formula & space group & case & functional & remark & result \\
\hline
Gd2NiO4 & I4/mmm & - & r²SCAN+U & - & maximum on-site magnetic moment 6.83 Bohr magnetons; magnetisation μ_0M 0.00 T; min(E_non-FM) − E_FM -58 meV per magnetic atom \\
RbNaCeS3 & P21/m & - & r²SCAN+rVV10 & - & m_e* along b 21 m_0 \\
BaAl2(P2O7)2 & P-1 & N on the O site (N_O), Wyckoff 2i, at 0.32 0.37 0.24 in direct coordinates & r²SCAN with HSE06 band edges & - & PL band width W(300 K) for electron capture by the 0 state 0.88 eV \\
K2HgAcF8 & P-1 & - & r2SCAN & - & local magnetic moment on Hg 0.32 Bohr magnetons \\
Li2ZnF4 & C2/m & - & r²SCAN with spin–orbit coupling & - & hole-band spin splitting 0.00 meV; valence-band spin-splitting coefficient α 0.00 eV Å; spin splitting Δ_CB 0.00 meV; conduction-band spin-splitting constant α 0.00 eV Å \\
SrCu2Sb2 & P4/nmm & (100) facet, terminated by SrCu2Sb2 over SrCu2Sb2 & r2SCAN & - & surface energy σ 0.65 J/m^2 \\
BaAg2SiSe2S2 & C2 & - & r²SCAN+rVV10 and r²SCAN & signs depend on the cell's orientation & piezoelectric stress constant (e14) 0.04 C/m²; piezoelectric stress constant (e16) -0.21 C/m²; piezoelectric stress constant (e21) -0.24 C/m²; piezoelectric stress constant (e22) -0.12 C/m²; piezoelectric stress constant (e23) -0.14 C/m²; piezoelectric stress constant (e25) 0.02 C/m² \\
Ti4PAsBiSb & P2/m & +1.5% biaxial strain in the (001) plane & MACE-MPA-0 (machine-learned potential) & - & lowest zone-center optical phonon frequency (negative if imaginary) 58.40 cm-1 \\